Computed values

Compound & Space group & Theory & Result \\
\hline
intermetallic BaSr$_{3}$Pd & Cmc2$_{1}$ & r2SCAN+rVV10 & V$_{zz}$(Ba) -2.47 ×10²¹ V/m²; quadrupole asymmetry parameter for barium 0.69; absolute value of the nuclear quadrupole coupling constant of barium 14.1 MHz; maximum barium nuclear quadrupole resonance (NQR) frequency 7.60 MHz; V$_{zz}$(Pd) 3.64 ×10²¹ V/m²; quadrupole asymmetry parameter for palladium 0.38 \\
RbZn2InCl6 & C2/c & r2SCAN+rVV10 & V$_{zz}$(Rb) 2.35 ×10²¹ V/m²; quadrupole asymmetry parameter for rubidium 0.10; absolute value of the nuclear quadrupole coupling constant of rubidium 7.60 MHz; maximum rubidium nuclear quadrupole resonance (NQR) frequency 3.81 MHz; V$_{zz}$(Zn) 4.22 ×10²¹ V/m²; quadrupole asymmetry parameter for zinc 0.44 \\
barium magnesium platinum germanide (Ba$_{2}$MgPt$_{3}$Ge$_{4}$) & P$\bar{4}$m2 & r²SCAN & V$_{zz}$(Ba) 4.43 ×10²¹ V/m²; quadrupole asymmetry parameter for barium 0.79; absolute value of the nuclear quadrupole coupling constant of barium 25.3 MHz; maximum barium nuclear quadrupole resonance (NQR) frequency 13.9 MHz; V$_{zz}$(Mg) -0.17 ×10²¹ V/m²; quadrupole asymmetry parameter for magnesium 0.00 \\
copper indium silicide (Cu$_{5}$InSi) & P4/mmm & r²SCAN & V$_{zz}$(In) -5.64 ×10²¹ V/m²; quadrupole asymmetry parameter for indium 0.00; absolute value of the nuclear quadrupole coupling constant of indium 105 MHz; maximum indium nuclear quadrupole resonance (NQR) frequency 17.6 MHz; V$_{zz}$(Si) 3.21 ×10²¹ V/m²; quadrupole asymmetry parameter for silicon 0.00 \\
Rb3BiSc2Se6 & C2/m & r2SCAN+rVV10 & V$_{zz}$(Bi) -7.92 ×10²¹ V/m²; quadrupole asymmetry parameter for bismuth 0.09; absolute value of the nuclear quadrupole coupling constant of bismuth 80.8 MHz; maximum bismuth nuclear quadrupole resonance (NQR) frequency 13.5 MHz; V$_{zz}$(Sc) 0.46 ×10²¹ V/m²; quadrupole asymmetry parameter for scandium 0.16 \\
intermetallic Y$_{5}$Ag$_{2}$In$_{4}$ & Pbam & r²SCAN & V$_{zz}$(Ag) 5.01 ×10²¹ V/m²; quadrupole asymmetry parameter for silver 0.68 \\
yttrium titanium carbide (YTiC$_{2}$) & P6$_{3}$/mmc & r²SCAN & V$_{zz}$(C) 2.10 ×10²¹ V/m²; quadrupole asymmetry parameter for carbon 0.00 \\
i-MAX Al$_{3}$W$_{4}$Y$_{2}$C$_{3}$ & - & r²SCAN & V$_{zz}$(Y) -2.97 ×10²¹ V/m²; quadrupole asymmetry parameter for yttrium 0.71 \\
Co25Al4 & I-43m & r²SCAN & V$_{zz}$(Al) 0.48 ×10²¹ V/m²; quadrupole asymmetry parameter for aluminum 0.00; absolute value of the nuclear quadrupole coupling constant of aluminum 1.71 MHz; maximum aluminum nuclear quadrupole resonance (NQR) frequency 0.513 MHz \\
intermetallic Y$_{2}$Ni$_{2}$Pd & Immm & r²SCAN & V$_{zz}$(Pd) 11.3 ×10²¹ V/m²; quadrupole asymmetry parameter for palladium 0.42; absolute value of the nuclear quadrupole coupling constant of palladium 180 MHz; maximum palladium nuclear quadrupole resonance (NQR) frequency 52.4 MHz \\
SrSbO$_{3}$ & P2$_{1}$/c & r²SCAN & V$_{zz}$(Sr) -5.01 ×10²¹ V/m²; quadrupole asymmetry parameter for strontium 0.21; absolute value of the nuclear quadrupole coupling constant of strontium 36.9 MHz; maximum strontium nuclear quadrupole resonance (NQR) frequency 6.14 MHz \\
ordered Hf$_{0.5}$Zr$_{0.5}$Cu$_{2}$Al & P$\bar{6}$m2 & r²SCAN & V$_{zz}$(Hf) -7.79 ×10²¹ V/m²; quadrupole asymmetry parameter for hafnium 0.00; absolute value of the nuclear quadrupole coupling constant of hafnium 635 MHz; maximum hafnium nuclear quadrupole resonance (NQR) frequency 136 MHz; V$_{zz}$(Zr) -2.83 ×10²¹ V/m²; quadrupole asymmetry parameter for zirconium 0.00 \\
intermetallic ScMgCu$_{4}$ & F$\bar{4}$3m & r²SCAN & V$_{zz}$(Sc) 0.00 ×10²¹ V/m²; V$_{zz}$(Mg) 0.00 ×10²¹ V/m²; V$_{zz}$(Cu) -4.87 ×10²¹ V/m²; quadrupole asymmetry parameter for copper 0.00; absolute value of the nuclear quadrupole coupling constant of copper 25.9 MHz; maximum copper nuclear quadrupole resonance (NQR) frequency 13.0 MHz \\
calcium molybdenum nickel phosphide (Ca$_{2}$MoNi$_{3}$P$_{4}$) & P$\bar{4}$m2 & r²SCAN & V$_{zz}$(Ca) 0.18 ×10²¹ V/m²; quadrupole asymmetry parameter for calcium 0.63; absolute value of the nuclear quadrupole coupling constant of calcium 0.181 MHz; maximum calcium nuclear quadrupole resonance (NQR) frequency 0.037 MHz; V$_{zz}$(Mo) -2.09 ×10²¹ V/m²; quadrupole asymmetry parameter for molybdenum 0.00 \\
intermetallic BaMgIn & Imm2 & r²SCAN & V$_{zz}$(Mg) 1.75 ×10²¹ V/m²; quadrupole asymmetry parameter for magnesium 0.17; absolute value of the nuclear quadrupole coupling constant of magnesium 8.42 MHz; maximum magnesium nuclear quadrupole resonance (NQR) frequency 2.51 MHz; V$_{zz}$(In) 7.41 ×10²¹ V/m²; quadrupole asymmetry parameter for indium 0.18 \\
GaV$_{3}$CN & P$\bar{3}$m1 & r²SCAN & V$_{zz}$(N) 0.13 ×10²¹ V/m²; quadrupole asymmetry parameter for nitrogen 0.74; absolute value of the nuclear quadrupole coupling constant of nitrogen 0.065 MHz; maximum nitrogen nuclear quadrupole resonance (NQR) frequency 0.061 MHz \\
intermetallic PdCu$_{2}$Au$_{2}$ & Cmc2$_{1}$ & r²SCAN & V$_{zz}$(Pd) -1.42 ×10²¹ V/m²; quadrupole asymmetry parameter for palladium 0.63; absolute value of the nuclear quadrupole coupling constant of palladium 22.7 MHz; maximum palladium nuclear quadrupole resonance (NQR) frequency 6.39 MHz \\
intermetallic BaMg$_{3}$Ga$_{2}$ & C2/m & r²SCAN & V$_{zz}$(Ba) 3.55 ×10²¹ V/m²; quadrupole asymmetry parameter for barium 0.80; absolute value of the nuclear quadrupole coupling constant of barium 20.3 MHz; maximum barium nuclear quadrupole resonance (NQR) frequency 11.2 MHz \\
ytterbium beryllium hydride (YbBe$_{2}$H$_{6}$) & P$\bar{1}$ & r²SCAN & V$_{zz}$(Be) 0.61 ×10²¹ V/m²; quadrupole asymmetry parameter for beryllium 0.19; absolute value of the nuclear quadrupole coupling constant of beryllium 0.783 MHz; maximum beryllium nuclear quadrupole resonance (NQR) frequency 0.394 MHz \\
silver vanadium chloride (AgVCl$_{5}$) & C2/c & r2SCAN+U+rVV10 & V$_{zz}$(Ag) -17.5 ×10²¹ V/m²; quadrupole asymmetry parameter for silver 0.19; V$_{zz}$(V) 7.59 ×10²¹ V/m²; quadrupole asymmetry parameter for vanadium 0.28; absolute value of the nuclear quadrupole coupling constant of vanadium 9.54 MHz; maximum vanadium nuclear quadrupole resonance (NQR) frequency 2.03 MHz \\
Ag$_{2}$BaGeTeS$_{3}$ & P1 & r2SCAN+rVV10 & V$_{zz}$(Ba) 3.05 ×10²¹ V/m²; quadrupole asymmetry parameter for barium 0.99; absolute value of the nuclear quadrupole coupling constant of barium 17.4 MHz; maximum barium nuclear quadrupole resonance (NQR) frequency 10.0 MHz; V$_{zz}$(Ge) 2.04 ×10²¹ V/m²; quadrupole asymmetry parameter for germanium 0.92 \\
intermetallic FeNiPdPt & I$\bar{4}$m2 & r²SCAN & V$_{zz}$(Fe) -2.59 ×10²¹ V/m²; quadrupole asymmetry parameter for iron 0.00; V$_{zz}$(Ni) 1.49 ×10²¹ V/m²; quadrupole asymmetry parameter for nickel 0.00; absolute value of the nuclear quadrupole coupling constant of nickel 5.83 MHz; maximum nickel nuclear quadrupole resonance (NQR) frequency 2.91 MHz \\
scandium manganese cobalt phosphide (ScMnCoP$_{2}$) & I$\bar{4}$m2 & r²SCAN & V$_{zz}$(P) 4.40 ×10²¹ V/m²; quadrupole asymmetry parameter for phosphorus 0.65 \\
Sr2LaSe3 & C2/m & r2SCAN+rVV10 & V$_{zz}$(La) -0.11 ×10²¹ V/m²; quadrupole asymmetry parameter for lanthanum 0.96; absolute value of the nuclear quadrupole coupling constant of lanthanum 0.527 MHz; maximum lanthanum nuclear quadrupole resonance (NQR) frequency 0.102 MHz \\